DFT results

pure NiAl3 was studied in r2SCAN, where its (V_compound − V_elements)/V_elements equals -1.68 %, its formation energy equals -159.48 kJ/mol, its energy above competing phases equals -4.84 kJ/mol, its modulus of elasticity in tension equals 187.200 GPa, its bulk modulus B equals 125.5 GPa and its shear modulus equals 74.8 GPa.
Within r²SCAN+rVV10, TiMnTe3 (R-3) is found to have an energy above the convex hull of 66 meV atom⁻¹, a cohesive energy (E_coh) of 3.84 eV per atom, a total density of states (TDOS) at EF of 0.09 per eV per atom, a bare electronic specific heat coefficient γ of 1.10 mJ/(mol K²), a theoretical density of 6.12 g/cc and a ΔEf with SOC of -0.653 eV per atom.
TiZr2WN2 (Amm2) was studied in PBEsol+DMFT, where its Sommerfeld coefficient γ equals 8.838 mJ/(mol K²).
Within r2SCAN, PtBaGeSi2 (I4mm) is found to have an energy above the convex hull of 49 meV atom⁻¹, a cohesive energy (E_coh) of 4.85 eV per atom, a total density of states (TDOS) at EF of 0.32 per eV per atom, a bare electronic specific heat coefficient γ of 3.80 mJ/(mol K²), a theoretical density of 7.49 g/cc and a ΔEf with SOC of -0.653 eV per atom.